Calculated properties

Q: What does DFT (r2SCAN) give for monoclinic calcium tellurite (P21, no. 4)?
A: The cell volume (30 atoms) is 515.4 Å³.

Q: What does r2SCAN+rVV10 give for hexagonal Ta2NbS6 (P63/mcm, no. 193)?
A: The unit-cell volume (18 atoms) is 352.3 Å³ and the volume per atom is 19.57 Å³.

Task: estimate the DFT (r2SCAN) result for tetragonal TaVCrRu (P4mm, no. 99).
Answer: cell volume 55.87 Å³ and number of formula units Z 1

Task: estimate the DFT (PBEsol) result for ferroelectric LiNbO3 (R3c).
Answer: cell volume V (hexagonal axes, 30 atoms) 315.7 Å³

Task: estimate the MACE-MPA-0 (machine-learned potential) result for Cd5SnSTeSe4 (Cm).
Answer: cell volume V 602.7 Å³ and number of formula units Z 2

Task: estimate the PET-OMat-S (machine-learned potential) result for orthorhombic La3Pt3Ni (Imm2, no. 44).
Answer: volume of the unit cell 333.5 Å³ and number of atoms in the cell 14

Task: estimate the hybrid DFT (HSE06) result for PdHf3V8O24 (P-1).
Answer: cell volume (Z = 1) 487.4 Å³

Q: What does PET-OMAD-S+D3(BJ) (machine-learned potential) give for rock-salt NaCl (Fm-3m)?
A: The cell volume (8 atoms) is 166.7 Å³.

Task: estimate the r2SCAN-L result for hexagonal MgPdGa (P-62m, no. 189).
Answer: conventional cell volume (9 atoms) 146.7 Å³

Q: What does DFT (r2SCAN) give for trigonal Fe3Al2Ge (P-3m1, no. 164)?
A: The volume of the conventional unit cell is 73.20 Å³ and the number of atoms in the cell is 6.

Task: estimate the r2SCAN+rVV10 result for monoclinic IrBr2Cl6 (C2/c, no. 15).
Answer: conventional cell volume 949.3 Å³ and number of formula units Z 4

Task: estimate the r2SCAN+rVV10 result for RbKCeCl6 (P-31c).
Answer: conventional cell volume 627.1 Å³, number of atoms in the cell 18 and volume per atom 34.84 Å³

Q: What does r2SCAN+U+rVV10 give for trigonal Cs3Fe2Cl9 (P-3m1, no. 164)?
A: The unit-cell volume is 385.1 Å³, the number of atoms in the cell is 14 and the volume per atom is 27.51 Å³.

Q: What does PET-MAD-S 1.6 (machine-learned potential) give for monoclinic MgPt3N3F3 (Pm, no. 6)?
A: The conventional cell volume is 135.1 Å³ and the number of atoms in the cell is 10.

Q: What does r2SCAN+rVV10 give for rhombohedral AgCu3O2 (R-3m, no. 166)?
A: The unit cell volume (hexagonal axes) is 249.7 Å³ and the number of formula units Z is 3.

Q: What does DFT (PBEsol) give for SiC (R-3m)?
A: The unit-cell volume (hexagonal axes, 12 atoms) is 131.1 Å³.